{"compound": "Mn", "space_group": "C2/m", "method": "r²SCAN", "unit cell volume [Å³]": 88.20, "number of atoms in the cell": 6, "volume per atom [Å³]": 14.70}
{"compound": "cubic BaSnO3", "space_group": "Pm-3m", "method": "r²SCAN+rVV10", "unit cell volume (5 atoms) [Å³]": 69.85}
{"compound": "AlTe", "space_group": "Fm-3m", "method": "OFR2", "unit-cell volume [Å³]": 194.5, "number of formula units Z": 4}
{"compound": "TaCuGeSi", "space_group": "P4/nmm", "method": "r²SCAN", "unit-cell volume [Å³]": 115.8, "number of formula units Z": 2}
{"compound": "SnSiO4", "space_group": "P21", "method": "rigid-ion Morse (force field)", "remark": "doubtful: it relaxed to a cell whose proportions differ from the given one's by over 8%", "unit cell volume [Å³]": 174.2, "number of formula units Z": 2}
{"compound": "La2MnAlO6", "space_group": "P21/c", "method": "r²SCAN+U", "unit cell volume [Å³]": 230.6, "number of formula units Z": 2, "volume per atom [Å³]": 11.53}
{"compound": "Ag2SnCl4", "space_group": "I4/mmm", "method": "r²SCAN+rVV10", "conventional cell volume (Z = 2) [Å³]": 341.7}
{"compound": "Hf3TcNi2Sb3", "space_group": "Imm2", "method": "r²SCAN", "volume of the conventional unit cell [Å³]": 352.1, "number of formula units Z": 2, "volume per atom [Å³]": 19.56}